Calculations on ScSbSe in P4/nmm with r²SCAN yield an interband ε2 (3 eV) of 6.9 and an interband ε2 (5 eV) of 8.6.
With r²SCAN, we obtain for ZrNiZn2 in F-43m an interband ε2 (3 eV) of 18 and an interband ε2 (5 eV) of 11.
Calculations on KCuZrTeS$_{2}$ in No. 63 with r2SCAN+rVV10 yield an interband ε2 (0.5 eV) of 0.72, an interband ε2 (0.75 eV) of 0.62, an interband ε2 (1 eV) of 1.8, an interband ε2 (1.25 eV) of 1.6, an interband ε2 (1.5 eV) of 2.0 and an interband ε2 (2 eV) of 7.9.
With r²SCAN, we obtain for CaZn2Ga6 in P4/mmm an interband ε2 (0.5 eV) of 119, an interband ε2 (0.75 eV) of 70, an interband ε2 (1 eV) of 65, an interband ε2 (1.25 eV) of 67, an interband ε2 (1.5 eV) of 50 and an interband ε2 (2 eV) of 33.